Simulation summary

When HfGe2O6 in C2/c, monoclinic is calculated with GW (G0W0@r2SCAN), the calculated band gap Eg is 7.03 eV.

When SrLaCuSTe2 in Cmcm, orthorhombic is calculated with PET-OMat-S (machine-learned potential), the maximum zone-centre vibrational frequency of the computational cell is 267.2 cm-1.

We ran r2SCAN with HSE06 band edges on the interface between Er5Ga3 and ZnO(0001) (remark: this method failed its lab check; 4f levels left out) and found that its electron Schottky barrier is -0.60 eV and its hole Schottky barrier is 3.10 eV.

When the O–S exchange defect in Te2SO7 in Pmn21, orthorhombic (charge: 0) is calculated with r2SCAN+rVV10 (remark: ends as another defect, in which an exchanged atom lies far from the site that it was given), the formation energy of a close antisite pair is 9.87 eV.

When Ta2Ni4Ir in C2/m is calculated with r2SCAN, the heat of formation is -0.37 eV/atom.

We ran r2SCAN on the neutral Ca vacancy in calcio-olivine (C2S) (lattice site 4a (0 0 0), μ_Ca at the Ca-rich limit) and found that its E_form is 10.01 eV.

We ran r2SCAN on LaCuCmO4 in I4mm and found that its absolute value of the spin moment μS at the Cu site (SOC included) is 0.41 Bohr magnetons and its Cm-site μ_spin magnitude (incl. SO coupling) is 6.10 Bohr magnetons.

We ran r2SCAN on Nb2W3Mo4 in P-3m1, trigonal and found that its heat of formation is -0.10 eV/atom.

When CsRb2CdF5 in Immm, orthorhombic is calculated with HSE06, the calculated min. direct gap is 6.51 eV and the calculated energy gap including spin-orbit interaction is 6.29 eV.

When Se substituting for S (3-fold site) in LaCuS2 in P21/c, monoclinic (1-in-16 replacement) is calculated with PBEsol, the substitutional energy is 0.32 eV.

When Ti2Nb7WSe14S2 in P-6m2 is calculated with r2SCAN+rVV10, the density ρ is 6.55 g/cc, the energy above the convex hull of competing phases is 21 meV atom⁻¹, the cohesive energy of the solid is 5.34 eV/atom and the electronic DOS g(EF) is 0.25 per eV per atom.

When Bi6WO12 in R-3 is calculated with r2SCAN+rVV10, the average Bi vibrational frequency ωav is 108 cm-1, the average W vibrational frequency ωav is 181 cm-1 and the average O vibrational frequency ωav is 362 cm-1.

We ran r2SCAN+rVV10 on Nb2PtSe2S4 in C2/m, monoclinic and found that its CIELAB lightness L* is 64, its a* value is 1, its b* value is -1 and its chroma C* is 2.

When MgGaAlSe2TeS in P1, triclinic is calculated with PET-OMAD-S+D3(BJ) (machine-learned potential), the heat of formation is -0.78 eV/atom.

We ran M05-2X on Pb6S5Te in C2/m, monoclinic and found that its calculated band gap Eg is 2.99 eV.

We ran r2SCAN on Al2B5N6P in R3m, rhombohedral and found that its DOS near EF (about ±0.4 eV) is 0.030 states/eV per atom.

We ran RPA@r2SCAN on HfNb2N in P4/nmm, tetragonal (remark: doubtful: it includes the strain energy of another functional's geometry) and found that its heat of formation is -0.83 eV/atom.

When Ni2Pd2Zn3 in R-3m, rhombohedral is calculated with r2SCAN, the CIELAB lightness L* is 80, the a* value is 2, the b* value is 6 and the chroma C* is 6.

When BaMgIn2Ga2 in P-3m1, trigonal is calculated with r2SCAN, the g(EF) is 0.50 per eV per atom.

When ScNi2Ge in Fm-3m, cubic is calculated with PBEsol, the electrical resistivity of a square nanowire 8 nm wide at 300 K is 88.8 micro-ohm cm.

When Mg on Cd's site in Cd2(SO4)(OH)2 in C2/c (in the growth that favours it most) is calculated with r2SCAN with HSE06 band edges, the formation energy ΔEf with the Fermi level at the center of the bandgap is 0.12 eV.

We ran r2SCAN on Hf2TaRh in P4/mmm, tetragonal and found that its g(EF) is 0.69 per eV per atom.

When ZnAlPSe in R3m, rhombohedral is calculated with r2SCAN, the root mean square atomic displacement (Zn, ∥ c, 298 K) is 0.098 angstrom, the root-mean-square displacement of zinc perpendicular to the c axis at 298 K is 0.110 angstrom, the root mean square atomic displacement (Al, ∥ c, 298 K) is 0.091 angstrom, the root-mean-square displacement of aluminum perpendicular to the c axis at 298 K is 0.087 angstrom, the root mean square atomic displacement (P, ∥ c, 298 K) is 0.089 angstrom and the root-mean-square displacement of phosphorus perpendicular to the c axis at 298 K is 0.082 angstrom.

We ran r2SCAN on MgZn3O4 in Cm, monoclinic and found that its Fröhlich coupling constant α for electrons is 0.946, its Eb (electron polaron) is 70 meV, its electron effective mass including polaronic renormalisation is 0.30 m_e, its Fröhlich electron-phonon coupling parameter for holes is 2.75, its hole polaron stabilization energy is 208 meV and its polaron-renormalised hole mass is 4.0 m_e.